Mobile electrons in F<sub>5</sub>PdRb<sub>3</sub> (P4/mbm, tetragonal) was studied in r2SCAN+SOC (remark: The electrons are so heavy that they may hop rather than move in bands, which the calculation assumes), where its thermoelectric power (TEP) at 900 K with doping of 1e+18 per cubic centimetre equals -803 μV/K, its thermoelectric power (TEP) at 900 K with doping of 1e+19 per cubic centimetre equals -605 μV/K, its thermoelectric power (TEP) at 900 K with doping of 1e+20 per cubic centimetre equals -406 μV/K and its thermoelectric power (TEP) at 900 K with doping of 1e+21 per cubic centimetre equals -200 μV/K. cubic BaSnO<sub>3</sub>(100) with an InSe(0001) (P-6m2) overlayer was studied in r2SCAN+rVV10, where its work of interfacial separation equals 0.360 J/m2, its shortest interatomic distance across the interface equals 3.05 Å and its interface dipole potential equals -0.375 eV. Ag<sub>6</sub>Al<sub>4</sub>Ba (P-6m2, hexagonal) was studied in DFT (r2SCAN), where its 5p-projected electron count per Ba site in the occupied bands equals 6.0, its mean energy of the filled barium 5p states measured from the Fermi level equals -13.30 eV, its 4d-projected electron count per Ag site in the occupied bands equals 9.8, its mean energy of the filled silver 4d states measured from the Fermi level equals -5.31 eV, its 3p-projected electron count per Al site in the occupied bands equals 2.6 and its mean energy of the filled aluminum 3p states measured from the Fermi level equals -2.98 eV. Within DFT (r2SCAN), Cu2CdSiSeS3 (Cm) is found to have an average volume per atom of 19.8 Å³ per atom. AuF<sub>6</sub>K (R-3, rhombohedral) was studied in BEEF-vdW, where its Debye temperature from elastic wave velocities equals 192.1 K. monoclinic GaTe (C2/m, monoclinic) was studied in r2SCAN+rVV10 and r2SCAN, where its effective LO phonon energy ħω_LO equals 23 meV. Within r2SCAN+rVV10, an AgBaLaS<sub>3</sub>(011) slab (Cmcm, orthorhombic) (outermost layer Ag, subsurface S) is found to have a γ<sub>surf</sub> of 0.65 J/m2. MoN<sub>3</sub>Na<sub>3</sub> (Cmc2<sub>1</sub>, orthorhombic) was studied in diffusion Monte Carlo on cohesion (with LDA's fixed nodes), where its diffusion Monte Carlo cohesive energy equals 3.77 eV/atom. Within DD-RSH-CAM, the Zr<sub>Sc</sub> defect in Cu<sub>2</sub>GaO<sub>4</sub>Sc (P-3m1, trigonal) is found to have a (+1/0) charge transition level above the VBM of 3.21 eV and a (+1/0) charge transition level below the CBM of 0.06 eV. RbEu3F10 (Fm-3m) was studied in DFT (r2SCAN), where its 2p-projected electron count per F site in the occupied bands equals 5.5 and its F 2p-band center vs. VBM (occupied states) equals -2.45 eV. NbSSe (R-3m, rhombohedral) was studied in r2SCAN+D3(BJ), where its ρ equals 5.372 g/cc, its average distance from each atom to its closest neighbor equals 2.535 Å, its unit-cell edge length a equals 3.417 Å, its unit-cell edge length c equals 37.39 Å and its mean bond length between the Nb site and its 6 nearest neighbours equals 2.535 Å. Bi<sub>2</sub>SSe<sub>2</sub> (Pnma, orthorhombic) was studied in r2SCAN+rVV10, where its energy barrier for interlayer sliding equals 5.39 meV/Å² and its interlayer sliding barrier (at the harder gap if there are two) equals 5.39 meV/Å². rhombohedral NaErS<sub>2</sub>(0001) contacted by face-centered cubic Ag(111) was studied in r2SCAN+rVV10 with HSE06 band edges (remark: this method failed a lab check: a barrier's change between two metals on one substrate; 4f levels left out), where its φ<sub>Bn</sub> equals 2.31 eV and its φ<sub>Bp</sub> equals 0.825 eV. Co<sub>3</sub>Cr<sub>2</sub>Ir<sub>3</sub> (Fmmm, orthorhombic) (+1.5% uniaxial strain along [100]) was studied in PBEsol+DMFT, where its maximum PM-phase persistent d-shell moment equals 0.908 Bohr magnetons, its largest instantaneous d-shell magnetic moment equals 2.235 Bohr magnetons and its quasiparticle mass enhancement factor m*/m<sub>b</sub> equals 1.705. AsCuLi<sub>2</sub> (P6<sub>3</sub>/mmc, hexagonal) was studied in HSE06+SOC, where its n<sub>i</sub> at 300 K equals 2.1e+20 cm^-3, its n<sub>i</sub> at 600 K equals 2.3e+20 cm^-3 and its n<sub>i</sub> at 900 K equals 2.6e+20 cm^-3. Li<sub>2</sub>O<sub>4</sub>Se (P2<sub>1</sub>/c, monoclinic) was studied in G₀W₀@r2SCAN, where its computed direct–fundamental quasiparticle gap difference (G₀W₀, electron–hole interaction neglected) equals 0.17 eV. defect chalcopyrite Al<sub>2</sub>HgS<sub>4</sub> (at 600 K) was studied in DFT (r2SCAN), where its frequency below which phonons contribute 50% of κ<sub>L</sub> equals 32 cm-1 and its frequency below which phonons contribute 90% of κ<sub>L</sub> equals 151 cm-1. Within hybrid DFT (HSE06), the Hf<sub>i</sub> defect in monoclinic HfO<sub>2</sub> (remark: further charges may be stable) is found to have a ZPL energy for hole capture by the +3 charge state of 3.16 eV, a relaxation energy for hole capture in charge state +3 of 0.80 eV, an emission peak energy for radiative hole capture in charge state +3 of 2.36 eV and an emission bandwidth at 300 K for hole capture by a center of charge +3 of 0.60 eV. The (010) surface of ThCu3 (Cmcm) was studied in the study of adsorption in HSE06 (starting from r2SCAN's structures), where its DFT-HSE06 adsorption energy of atomic hydrogen equals -0.84 eV. Within HSE06+SOC, HgP<sub>2</sub> (R3m, rhombohedral) is found to have an intrinsic σ/τ along the a axis at 600 K of 0.082 ×10¹⁸ per Ω m s, an intrinsic σ/τ along the a axis at 900 K of 1.2 ×10¹⁸ per Ω m s, an undoped electrical conductivity over relaxation time along the c axis at 600 K of 0.020 ×10¹⁸ per Ω m s and an undoped electrical conductivity over relaxation time along the c axis at 900 K of 0.30 ×10¹⁸ per Ω m s. Within r2SCAN+rVV10, cubic Br<sub>6</sub>Rb<sub>2</sub>Sn is found to have an average Bader volume of Rb of 29.2 Å³, an average Bader volume of Sn of 14.3 Å³ and an average Bader volume of Br of 37.3 Å³. Within DFT (r2SCAN), Ba<sub>3</sub>In<sub>11</sub> (Immm, orthorhombic) (remark: metallic, and in good metals electrons carry most of the heat) is found to have a bulk-to-shear modulus ratio of 2.26, a compressional wave velocity of 3.00 km/s, a v<sub>t</sub> of 1.58 km/s, an average elastic wave velocity v<sub>m</sub> of 1.77 km/s, a Debye temperature of 169 K and a minimal lattice thermal conductivity (k<sub>min</sub>) of 0.35 W m-1 K-1. Within DFT (r2SCAN), AsAu<sub>2</sub>BBa (I4mm, tetragonal) (on the lattice of BaIr2BAs) is found to have a density of states within about 0.2 eV of the Fermi energy of 0.484 states/eV per atom, a direction-averaged ω<sub>p</sub> of 4.081 eV, a basal-plane Drude plasma energy ħω_p of 4.488 eV, a bare c-axis plasma frequency ω<sub>p</sub>,c of 3.108 eV, a product of resistivity and electron mean free path, averaged over directions of 15.10 10⁻¹⁶ Ω m² and a basal-plane ρλ of 13.11 10⁻¹⁶ Ω m². Within DFT (r2SCAN), BiO<sub>6</sub>Rb<sub>3</sub>Sr<sub>2</sub> (C2/m, monoclinic) is found to have an enthalpy of formation of -1.95 eV/atom. Within hybrid DFT (HSE06), SrCO3 (P21/m) is found to have a high-frequency dielectric constant of 2.56, an index of refraction of 1.60, an optical anisotropy Δn of 0.171, an optical reflectivity at photon energies below E<sub>g</sub> of 0.053 and an electronic part of the polarisability (α<sub>el</sub>) of 5.43 Å³ per formula unit. As measured, SrCO3 (Pnma) has a refractive index of 1.61 (at 589 nm). As measured, SrCO3 (strontianite, Pnma) has a size of the birefringence of 0.148 (at 589 nm, gamma minus alpha). CuSb2S4 (Fd-3m) was studied in DFT (r2SCAN), where its Drude plasma energy ħΩ_p equals 1.80 eV, its root-mean-square Fermi velocity equals 2.99 ×10⁵ m/s and its ρ·λ equals 51.6 ×10⁻¹⁶ Ω m². Within DFT (r2SCAN), a BCo<sub>3</sub>Sn(110) slab (Pm-3m, cubic) (outermost layer a half layer of Co, subsurface CoSnB) is found to have a shift of the outer Co atoms toward the vacuum, relative to the slab midplane of -0.18 Å. Within r2SCAN+U, Fe<sub>2</sub>O<sub>7</sub>V<sub>2</sub> (C2/m, monoclinic) is found to have a C<sub>44</sub> of 35.2 GPa, a C<sub>55</sub> of 46.3 GPa, a C<sub>66</sub> of 40.5 GPa, a C<sub>15</sub> of 6.6 GPa, a C<sub>25</sub> of 10.2 GPa and a C<sub>35</sub> of -7.9 GPa. Within DFT (r2SCAN), AgPF6 (Fm-3m) is found to have an energy above hull (E<sub>hull</sub>) of 34 meV per atom, an E<sub>coh</sub> of 3.86 eV/atom and a ρ of 3.11 g/cc. Within DFT (r2SCAN), Ti5Sn3 (P63/mcm) (at 600 K) is found to have a percentage ratio of third-order to harmonic forces under classical thermal sampling of 20, a 100 × τ<sub>4ph</sub>⁻¹/τ<sub>total</sub>⁻¹ for heat-carrying modes of 12 and a percentage of lattice thermal conductivity from wave-like tunnelling of 10. B<sub>2</sub>GaIr<sub>5</sub>Mg<sub>2</sub> (P4/mbm, tetragonal) was studied in DFT (r2SCAN), where its abs. cross section per particle volume (small sphere in water, 400–700 nm) equals 15 μm²/μm³ and its abs. cross section per particle volume (small sphere in water, 700–1350 nm) equals 8.6 μm²/μm³. AsBiPbS<sub>5</sub> (P-1, triclinic) was studied in AM05, where its computed minimum direct energy gap equals 1.560 eV.